{"formula": "huntite-type LaSc₃(BO₃)₄", "case": "hole-type charge carriers", "xc": "r2SCAN + spin-orbit coupling", "thermoelectric power at 300 K and a carrier density of 1e+18 cm⁻³ [uV/K]": 566, "thermoelectric power at 300 K and a carrier density of 1e+19 cm⁻³ [uV/K]": 370, "thermoelectric power at 300 K and a carrier density of 1e+20 cm⁻³ [uV/K]": 184, "thermoelectric power at 300 K and a carrier density of 1e+21 cm⁻³ [uV/K]": 59}
{"formula": "Th₂N₂Te", "sg": "I4/mmm", "case": "hole-type charge carriers", "xc": "r2SCAN + spin-orbit coupling", "thermoelectric power at 300 K and a carrier density of 1e+18 cm⁻³ [uV/K]": 393, "thermoelectric power at 300 K and a carrier density of 1e+19 cm⁻³ [uV/K]": 205, "thermoelectric power at 300 K and a carrier density of 1e+20 cm⁻³ [uV/K]": 80, "thermoelectric power at 300 K and a carrier density of 1e+21 cm⁻³ [uV/K]": 39}
{"formula": "chalcopyrite-type CuPN₂", "case": "hole-type charge carriers", "xc": "HSE06 + spin-orbit coupling", "thermoelectric power at 300 K and a carrier density of 1e+18 cm⁻³ [uV/K]": 742, "thermoelectric power at 300 K and a carrier density of 1e+19 cm⁻³ [uV/K]": 544, "thermoelectric power at 300 K and a carrier density of 1e+20 cm⁻³ [uV/K]": 349, "thermoelectric power at 300 K and a carrier density of 1e+21 cm⁻³ [uV/K]": 172}
{"formula": "LaAlTe₂", "sg": "Pm", "case": "electrons as charge carriers", "xc": "HSE06 + spin-orbit coupling", "thermoelectric power at 300 K and a carrier density of 1e+18 cm⁻³ [uV/K]": -438, "thermoelectric power at 300 K and a carrier density of 1e+19 cm⁻³ [uV/K]": -244, "thermoelectric power at 300 K and a carrier density of 1e+20 cm⁻³ [uV/K]": -88, "thermoelectric power at 300 K and a carrier density of 1e+21 cm⁻³ [uV/K]": -42}
{"formula": "Al₄As₂O₉", "sg": "Pbam", "case": "hole-type charge carriers", "xc": "HSE06 + spin-orbit coupling", "thermoelectric power at 300 K and a carrier density of 1e+18 cm⁻³ [uV/K]": 744, "thermoelectric power at 300 K and a carrier density of 1e+19 cm⁻³ [uV/K]": 546, "thermoelectric power at 300 K and a carrier density of 1e+20 cm⁻³ [uV/K]": 349, "thermoelectric power at 300 K and a carrier density of 1e+21 cm⁻³ [uV/K]": 164}
{"formula": "wurtzite BeO", "case": "hole-type charge carriers", "xc": "r2SCAN + spin-orbit coupling", "thermoelectric power at 300 K and a carrier density of 1e+18 cm⁻³ [uV/K]": 633, "thermoelectric power at 300 K and a carrier density of 1e+19 cm⁻³ [uV/K]": 437, "thermoelectric power at 300 K and a carrier density of 1e+20 cm⁻³ [uV/K]": 256, "thermoelectric power at 300 K and a carrier density of 1e+21 cm⁻³ [uV/K]": 115}
{"formula": "PbSb2O6-type CaSb₂O₆", "sg": "P3̄1m", "case": "hole-type charge carriers", "xc": "HSE06 + spin-orbit coupling", "remark": "The holes are so heavy that they may hop rather than move in bands, which the calculation assumes", "thermoelectric power at 300 K and a carrier density of 1e+18 cm⁻³ [uV/K]": 761, "thermoelectric power at 300 K and a carrier density of 1e+19 cm⁻³ [uV/K]": 563, "thermoelectric power at 300 K and a carrier density of 1e+20 cm⁻³ [uV/K]": 367, "thermoelectric power at 300 K and a carrier density of 1e+21 cm⁻³ [uV/K]": 190}
{"formula": "Hg3BeSe4", "sg": "I-42m", "case": "electrons", "xc": "HSE06 + spin-orbit coupling", "thermoelectric power at 300 K and a carrier density of 1e+18 cm⁻³ [uV/K]": -174, "thermoelectric power at 300 K and a carrier density of 1e+19 cm⁻³ [uV/K]": -54}
{"formula": "RuAsP", "sg": "Pmn21", "case": "holes", "xc": "r2SCAN + spin-orbit coupling", "remark": "The undoped crystal's own electrons and holes change the coefficient by 10 μV/K or more up to 10¹⁸ per cm³ at 600 K and up to 10¹⁹ at 900 K, and the second set's often at heavier doping and lower temperature too. Those values hang on the gap, and on giving electrons and holes the same relaxation time. r2SCAN usually makes a gap too narrow. HSE06 gives these bands a gap of 0.98 eV", "thermoelectric power at 300 K and a carrier density of 1e+18 cm⁻³ [uV/K]": 495, "thermoelectric power at 300 K and a carrier density of 1e+19 cm⁻³ [uV/K]": 305, "thermoelectric power at 300 K and a carrier density of 1e+20 cm⁻³ [uV/K]": 162, "thermoelectric power at 300 K and a carrier density of 1e+21 cm⁻³ [uV/K]": 87}
{"formula": "AgMoO₃F", "sg": "P2₁/m", "case": "electrons as charge carriers", "xc": "r2SCAN + spin-orbit coupling", "thermoelectric power at 300 K and a carrier density of 1e+18 cm⁻³ [uV/K]": -627, "thermoelectric power at 300 K and a carrier density of 1e+19 cm⁻³ [uV/K]": -430, "thermoelectric power at 300 K and a carrier density of 1e+20 cm⁻³ [uV/K]": -246, "thermoelectric power at 300 K and a carrier density of 1e+21 cm⁻³ [uV/K]": -135}
{"formula": "HgCdTe₂", "sg": "I4̄2d", "case": "hole-type charge carriers", "xc": "HSE06 + spin-orbit coupling", "thermoelectric power at 300 K and a carrier density of 1e+18 cm⁻³ [uV/K]": 443, "thermoelectric power at 300 K and a carrier density of 1e+19 cm⁻³ [uV/K]": 250, "thermoelectric power at 300 K and a carrier density of 1e+20 cm⁻³ [uV/K]": 92, "thermoelectric power at 300 K and a carrier density of 1e+21 cm⁻³ [uV/K]": 27}
{"formula": "Li4(OH)3Br", "sg": "P21/m", "case": "electrons", "xc": "HSE06 + spin-orbit coupling", "thermoelectric power at 300 K and a carrier density of 1e+18 cm⁻³ [uV/K]": -416, "thermoelectric power at 300 K and a carrier density of 1e+19 cm⁻³ [uV/K]": -224, "thermoelectric power at 300 K and a carrier density of 1e+20 cm⁻³ [uV/K]": -75}